Calculated properties

Q: What does DFT (r2SCAN) give for Sc₂Mo₄Ni₃C₃ (C2/c)?
A: The number of electrons in occupied 3d states per Sc atom is 1.8, the occupied Sc 3d band center relative to the Fermi level is -2.56 eV, the number of electrons in occupied 4d states per Mo atom is 5.2, the occupied Mo 4d band center relative to the Fermi level is -3.51 eV, the number of electrons in occupied 3d states per Ni atom is 8.7 and the occupied Ni 3d band center relative to the Fermi level is -2.09 eV.

Q: What does DFT (r2SCAN) give for TlCu3ZnS3 (Pmm2)?
A: The magnetic moment per atom is 0.00 μB/atom.

Task: estimate the r2SCAN+DMFT at 600 K with a fixed double counting, paramagnetic result for Y2MnNiSi2 (P21/m) (double counting: fixed, kelvin: 600).
Answer: calculated paramagnetic-phase band gap from dynamical mean-field theory 0.0 eV, maximum single-axis long-lived local moment of the paramagnetic phase from DMFT 2.83 μ_B and largest unscreened (instantaneous) local moment along one axis within DMFT 3.18 μ_B

Task: estimate the r2SCAN+U result for Fe2(TeO3)3 (Pnma).
Answer: number of electrons in occupied 2p states per O atom 5.1 and VBM-referenced center of mass of the occupied O 2p partial DOS -3.07 eV

Q: What does DFT-LDA give for Al substituting for Mg in CaMgCu (Pbcm) (1 in 8) (remark: doubtful: it includes the strain energy of another functional's geometry)?
A: The ΔE_sub is -0.55 eV.

Task: estimate the r2SCAN with HSE06 band edges result for a titanium-for-aluminum substitution in Ba₂Al₂O₅ (Imma) (crystallographic site 4a located at 0, 0, 0) (remark: The perfect crystal gains by a distortion that a defect or a carrier set off in another calculation, so it is probably unstable at 0 K, and these numbers are for the undistorted form; Its formation energy is below zero at every Fermi level, so either the crystal takes up this defect in bulk, or a competing phase that would limit it isn't listed).
Answer: (+1/0) level relative to the valence band maximum 3.30 eV, (+1/0) level's depth below the conduction band minimum 0.86 eV and (0/−1) level relative to the valence band maximum 4.07 eV

Q: What does DFT (r2SCAN) give for CrRh (Cmmm)?
A: The formation energy is -0.15 eV/atom.

Task: estimate the DFT (r2SCAN) result for Hf₂InSb₃ (P4̄m2).
Answer: EFG V_zz (Hf) 4.90 ×10²¹ V/m², asymmetry parameter of the electric field gradient at Hf 0.78, magnitude of the Hf quadrupole coupling constant 399 MHz, highest nuclear quadrupole resonance frequency of hafnium 80.0 MHz, EFG V_zz (In) -16.6 ×10²¹ V/m² and asymmetry parameter of the electric field gradient at In 0.00

Task: estimate the DFT (r2SCAN) result for K4Er(P3O9)2Cl·3H2O (P63/m).
Answer: EFG V_zz (H) 3.59 ×10²¹ V/m², asymmetry parameter of the electric field gradient at H 0.13, magnitude of the H quadrupole coupling constant 0.248 MHz, highest nuclear quadrupole resonance frequency of hydrogen 0.194 MHz, EFG V_zz (P) -8.42 ×10²¹ V/m² and asymmetry parameter of the electric field gradient at P 0.57

Task: estimate the DFT (r2SCAN) result for Ag₆ZnF₁₂ (R3̄).
Answer: first moment of the normalized silver partial phonon density of states 119 cm^-1, first moment of the normalized zinc partial phonon density of states 192 cm^-1 and first moment of the normalized fluorine partial phonon density of states 220 cm^-1

Q: What does DFT (r2SCAN) give for Ba₂TaO₅ (Pnma)?
A: The saturation magnetization is 0.091 T.

Task: estimate the vdW-DF-C09 result for In₂NP (R3m).
Answer: electronic density of states near the Fermi level (within about 0.2 eV) 0.128 states/eV per atom